When the Ge_i defect in orthorhombic BeGeN2 in Pna21 (chemical potentials set by the host's decomposition products) is calculated with r2SCAN with HSE06 band edges (remark: further charges may be stable), the formation energy with Fermi level at valence band top (charge +2) is 5.03 eV, the formation energy with Fermi level at valence band top (charge +1) is 8.60 eV, the formation energy with Fermi level at valence band top (charge 0) is 11.16 eV and the formation energy with Fermi level at valence band top (charge -1) is 14.75 eV.

When the O_i defect in orthorhombic La3GaO6 in Cmc21 (growth conditions giving the lowest defect formation energy) is calculated with r2SCAN with HSE06 band edges (remark: further charges may be stable), the formation energy with Fermi level at valence band top (charge +2) is 0.31 eV, the formation energy with Fermi level at valence band top (charge +1) is 1.10 eV, the formation energy with Fermi level at valence band top (charge 0) is 2.04 eV, the formation energy with Fermi level at valence band top (charge -1) is 4.48 eV and the formation energy with Fermi level at valence band top (charge -2) is 6.77 eV.

When the V_Ra defect in orthorhombic Ra2In2O5 in Ima2 (growth conditions giving the lowest defect formation energy) is calculated with r2SCAN with HSE06 band edges, the formation energy with Fermi level at valence band top (charge +1) is 4.55 eV, the formation energy with Fermi level at valence band top (charge -1) is 4.91 eV and the formation energy with Fermi level at valence band top (charge -2) is 5.60 eV.

When the S_F defect in rhombohedral GaAlF6 in R-3 (growth conditions giving the lowest defect formation energy) is calculated with r2SCAN with HSE06 band edges (remark: further charges may be stable), the formation energy with Fermi level at valence band top (charge +3) is -6.26 eV, the formation energy with Fermi level at valence band top (charge +2) is -3.09 eV, the formation energy with Fermi level at valence band top (charge +1) is -0.66 eV, the formation energy with Fermi level at valence band top (charge 0) is 3.08 eV and the formation energy with Fermi level at valence band top (charge -1) is 9.12 eV.

When interstitial Cs in CsAgO in I4/mmm (in the growth that favours it most) is calculated with r2SCAN+rVV10 with HSE06 band edges, the formation energy with Fermi level at valence band top (charge 0) is 2.40 eV.

When the F_S defect in hexagonal gallium monosulfide in P-6m2 (Wyckoff position 2i (2/3, 1/3, 0.15), at the chemical potential limit that most favours the defect) is calculated with r2SCAN+rVV10 with HSE06 band edges, the formation energy with Fermi level at valence band top (charge +1) is 0.56 eV, the formation energy with Fermi level at valence band top (charge 0) is 1.74 eV and the formation energy with Fermi level at valence band top (charge -1) is 3.08 eV.

We ran r2SCAN with HSE06 band edges on the V_P defect in monoclinic Na3BP2 in P21/c (4e site at (0.45, 0.06, 0.73), most favorable growth conditions for the defect) (remark: further charges may be stable) and found that its formation energy with Fermi level at valence band top (charge +1) is 0.98 eV, its formation energy with Fermi level at valence band top (charge 0) is 2.73 eV, its formation energy with Fermi level at valence band top (charge -1) is 5.03 eV, its formation energy with Fermi level at valence band top (charge -2) is 7.79 eV and its formation energy with Fermi level at valence band top (charge -3) is 11.14 eV.

We ran r2SCAN with HSE06 band edges on the N_Si defect in orthorhombic SrMgSi in Pnma (growth conditions giving the lowest defect formation energy) and found that its formation energy with Fermi level at valence band top (charge +1) is 1.66 eV, its formation energy with Fermi level at valence band top (charge 0) is 1.91 eV and its formation energy with Fermi level at valence band top (charge -1) is 2.56 eV.

When the Mn_Sr defect in rhombohedral Sr2O(CN2) in R-3m (growth conditions giving the lowest defect formation energy) is calculated with r2SCAN with HSE06 band edges, the formation energy with Fermi level at valence band top (charge -1) is 5.51 eV, the formation energy with Fermi level at valence band top (charge -2) is 10.14 eV and the formation energy with Fermi level at valence band top (charge -3) is 14.92 eV.

We ran r2SCAN with HSE06 band edges on the Tl_Pb defect in β-lead(II) tellurite (growth conditions giving the lowest defect formation energy) and found that its formation energy with Fermi level at valence band top (charge +1) is -0.31 eV, its formation energy with Fermi level at valence band top (charge 0) is 1.18 eV and its formation energy with Fermi level at valence band top (charge -1) is 2.35 eV.

When N on Se's site in Ag2In2TeSe3 in C2 (site 2b at 0 0.76 0.5, in the growth that favours it most) is calculated with r2SCAN+rVV10 with HSE06 band edges, the formation energy with Fermi level at valence band top (charge 0) is 3.65 eV and the formation energy with Fermi level at valence band top (charge -1) is 3.70 eV.

When interstitial Cu in P4ON6 in Pnnm (in equilibrium with the phases into which the crystal would decompose) is calculated with r2SCAN with HSE06 band edges (remark: further charges may be stable), the formation energy with Fermi level at valence band top (charge 0) is 4.43 eV and the formation energy with Fermi level at valence band top (charge -1) is 6.95 eV.

When the Ba_Ge defect in germanium (growth conditions giving the lowest defect formation energy) is calculated with r2SCAN with HSE06 band edges (remark: further charges may be stable), the formation energy with Fermi level at valence band top (charge 0) is 3.90 eV, the formation energy with Fermi level at valence band top (charge -1) is 4.42 eV and the formation energy with Fermi level at valence band top (charge -2) is 5.09 eV.

When the V_Hf defect in triclinic Hf3ZrO8 in P-1 (Wyckoff position 2i (0.22, 0.21, 0.48), at the chemical potential limit that most favours the defect) is calculated with r2SCAN with HSE06 band edges (remark: further charges may be stable), the formation energy with Fermi level at valence band top (charge -4) is 13.89 eV.

When the H_i defect in monoclinic Mg2HgSe3 in Cc (growth conditions giving the lowest defect formation energy) is calculated with r2SCAN+rVV10 with HSE06 band edges, the formation energy with Fermi level at valence band top (charge +1) is 0.13 eV and the formation energy with Fermi level at valence band top (charge -1) is 3.62 eV.

When the F_O defect in Ruddlesden-Popper Sr2HfO4 in I4/mmm (4e site at (0, 0, 0.16), most favorable growth conditions for the defect) is calculated with r2SCAN with HSE06 band edges (remark: The perfect crystal gains by a distortion that a defect or a carrier set off in another calculation, so it is probably unstable at 0 K, and these numbers are for the undistorted form), the formation energy with Fermi level at valence band top (charge +1) is -3.93 eV, the formation energy with Fermi level at valence band top (charge 0) is 0.98 eV and the formation energy with Fermi level at valence band top (charge -1) is 5.42 eV.

We ran r2SCAN with HSE06 band edges on the H_i defect in tetragonal AgMg2GaS4 in I-42m (growth conditions giving the lowest defect formation energy) and found that its formation energy with Fermi level at valence band top (charge +1) is -0.08 eV, its formation energy with Fermi level at valence band top (charge 0) is 2.44 eV and its formation energy with Fermi level at valence band top (charge -1) is 4.25 eV.

We ran r2SCAN+rVV10 with HSE06 band edges on the V_Sn defect in tetragonal Ag2BeSnSe4 in I-4 (growth conditions giving the lowest defect formation energy) and found that its formation energy with Fermi level at valence band top (charge -4) is 7.78 eV.

When the Ba_C defect in 4H-carborundum in P63mc (2b site (1/3, 2/3, 0.44), under the growth conditions most favorable for the defect) is calculated with r2SCAN with HSE06 band edges (remark: further charges may be stable), the formation energy with Fermi level at valence band top (charge +4) is 8.23 eV, the formation energy with Fermi level at valence band top (charge +3) is 8.83 eV, the formation energy with Fermi level at valence band top (charge +2) is 9.89 eV, the formation energy with Fermi level at valence band top (charge +1) is 11.84 eV, the formation energy with Fermi level at valence band top (charge 0) is 13.96 eV and the formation energy with Fermi level at valence band top (charge -1) is 16.40 eV.

We ran r2SCAN with HSE06 band edges on the Sr_i defect in orthorhombic Sr2Sn in Pnma (growth conditions giving the lowest defect formation energy) (remark: further charges may be stable) and found that its formation energy with Fermi level at valence band top (charge +2) is 1.21 eV, its formation energy with Fermi level at valence band top (charge +1) is 1.77 eV and its formation energy with Fermi level at valence band top (charge 0) is 2.36 eV.

We ran r2SCAN with HSE06 band edges on the Sr_i defect in n = 2 Ruddlesden–Popper Sr3Ti2O7 (growth conditions giving the lowest defect formation energy) (remark: further charges may be stable) and found that its formation energy with Fermi level at valence band top (charge +2) is -3.04 eV, its formation energy with Fermi level at valence band top (charge +1) is 0.39 eV and its formation energy with Fermi level at valence band top (charge 0) is 3.83 eV.

We ran r2SCAN with HSE06 band edges on the V_Ga defect in wolframite-type gallium orthotantalate in P2/c (growth conditions giving the lowest defect formation energy) and found that its formation energy with Fermi level at valence band top (charge +2) is 3.64 eV, its formation energy with Fermi level at valence band top (charge +1) is 4.88 eV, its formation energy with Fermi level at valence band top (charge -1) is 7.65 eV and its formation energy with Fermi level at valence band top (charge -3) is 10.55 eV.

We ran r2SCAN+rVV10 with HSE06 band edges on the Te_S defect in tetragonal Sr3Te2S in I4/mmm (growth conditions giving the lowest defect formation energy) (remark: Its formation energy is below zero at every Fermi level, so either the crystal takes up this defect in bulk, or a competing phase that would limit it isn't listed) and found that its formation energy with Fermi level at valence band top (charge +2) is 0.51 eV and its formation energy with Fermi level at valence band top (charge 0) is -0.35 eV.

We ran r2SCAN+rVV10 with HSE06 band edges on the Se_Te defect in orthorhombic Cd4Te3Se in Pmm2 (Wyckoff site 2g, x = 0, y = 0.26, z = 0.76, growth conditions minimizing the defect's E_form) and found that its formation energy with Fermi level at valence band top (charge 0) is 0.04 eV.